Q: What does r²SCAN + SOC give for cubic LiMgAs (space group F-43m)?
A: The intrinsic conductivity per unit relaxation time (σ/τ) at T = 900 K is 0.00032 ×10¹⁸ per Ω m s.

Task: estimate the r²SCAN result for Pd6Sn2P (space group P-62m).
Answer: optical dielectric constant (real part, 633 nm) -4.5 and dielectric loss factor ε″ at 633 nm wavelength 29

Q: What does r²SCAN+rVV10 give for the IrO2(110)/ML MoSSe (S side down) junction?
A: The unrelaxed W_sep is 0.449 J/m², the interlayer spacing at the contact is 2.294 Å, the contact work function is 6.061 eV and the shift of the vacuum level caused by the 2D overlayer is -1.200 eV.

Q: What does HSE give for orthorhombic CuScHfSe4 (space group Imma)?
A: The calculated band gap is 0.58 eV.

Task: estimate the r²SCAN result for Hf2N2O (space group I4/mmm).
Answer: atomic volume 17.3 Å³ per atom

Task: estimate the r²SCAN+rVV10 result for BaCaNi (space group C2/m).
Answer: shortest Ni–Ni bond length 2.33 Å, Ca–Ni nearest-neighbor distance 2.86 Å and Ba–Ni nearest-neighbor distance 3.11 Å

Task: estimate the r²SCAN+rVV10 result for rhombohedral InSnI3 (space group R3c).
Answer: net magnetization 0.00 μB/atom

Q: What does r²SCAN+rVV10 give for rhombohedral Y3Ag3ZrTe8 (space group R-3m)?
A: The abs(C_Q) for Zr is 6.87 MHz and the highest Zr NQR frequency is 2.06 MHz.

Q: What does r²SCAN give for triclinic SrCa2SbO6 (space group P1)?
A: The electron density-of-states effective mass is 18 m0, the effective density of states for electrons at T = 300 K is 1.9e+21 cm^-3, the gap to the next-higher conduction band in the same spin channel is 3.37 eV, the effective hole mass is 9.7 m0, the density of states effective mass of holes is 16 m0 and the effective valence band density of states (300 K) is 1.7e+21 cm^-3.

Task: estimate the r²SCAN result for ZrS (space group I41md).
Answer: K_0 148 GPa

Q: What does GFN1-xTB (tight binding) give for tetragonal SnGeSi4 (space group I-4m2) (shear strain of +2.4% between the [110] and [001] directions)?
A: The elastic strain energy is 1.595 meV per atom and the tangential stress is 0.921 GPa.

Q: What does r²SCAN give for hexagonal ScZr3Ti2 (space group P-62m)?
A: The calculated band gap is 0.00 eV.